DFT results

WC gives FeMnV2 (space group P4/mmm) a magnetic moment per formula unit of 0.58 μB.
BLYP+SOC gives Cr2ScB6 (space group P6/mmm) a magnetic moment per formula unit of 2.60 μB.
r2SCAN+U gives CaMnTeO6 (space group P312) a magnetic moment per formula unit of 0.00 μB.
rev-vdW-DF2 gives Sn2Te3 (space group R-3m) a magnetic moment per formula unit of 0.00 μB.
DFT (PBE) gives scheelite-type hafnium germanate a magnetic moment per formula unit of 0.00 μB.
MGGAC predicts that Pd2MnGe (space group Cmcm) (remark: another spin order may be lower) has a magnetic moment per formula unit of 4.41 μB.
r2SCAN+D4 gives S2I6O7Cl4 (space group P1) a magnetic moment per formula unit of 0.00 μB.
r2SCAN+rVV10 predicts that YbCs2Cl4 (space group I4/mmm) has a magnetic moment per formula unit of 0.00 μB.
r2SCAN+rVV10 gives BaTlNaO3 (space group C2/c) a magnetic moment per formula unit of 0.00 μB.
DFT (PBE) gives L12 PtNi3 (space group Pm-3m) a magnetic moment per formula unit of 2.46 μB.
DFT (r2SCAN) gives AlCr4GeC2 (space group P-6m2) a magnetic moment per formula unit of 0.00 μB.
DFT (r2SCAN) gives In4Ni3Co (space group Im-3m) (remark: another spin order may be lower) a magnetic moment per formula unit of 1.66 μB.
PBE0 predicts that CsSb2F7 (space group C2) has a magnetic moment per formula unit of 0.00 μB.
DFT (r2SCAN) gives Ni5Zr (space group P6/mmm) a magnetic moment per formula unit of 1.55 μB.
AM05 gives alpha-VSr2O4 (remark: other calculations of this phase find no net moment) a magnetic moment per formula unit of 0.81 μB.
hybrid DFT (HSE06) gives MnCo8 (space group I4/mmm) a magnetic moment per formula unit of 18.49 μB.
DFT (r2SCAN) gives Ga2SiO3 (space group Cmc21) a magnetic moment per formula unit of 0.00 μB.
r2SCAN+U+rVV10 predicts that MnN2F4 (space group C2/m) has a magnetic moment per formula unit of 3.00 μB.
DFT (r2SCAN) predicts that AlCo2B2 (space group Cmmm) has a magnetic moment per formula unit of 0.00 μB.
DFT (r2SCAN) predicts that CeN (cerium nitride) (space group Fm-3m) (remark: the magnetic order is undecided) has a magnetic moment per formula unit of 0.69 μB.
DFT (PBE) predicts that GdCsO2 (space group P63/mmc) has a magnetic moment per formula unit of 0.00 μB.
r2SCAN+rVV10 gives Ge3SiTe5 (space group Cm) a magnetic moment per formula unit of 0.00 μB.
DFT (r2SCAN) gives CsBaHf4Sb4N2 (space group P4/mmm) a magnetic moment per formula unit of 0.00 μB.
DFT (r2SCAN) predicts that FeCsBr4 (space group P4/mmm) has a magnetic moment per formula unit of 0.00 μB.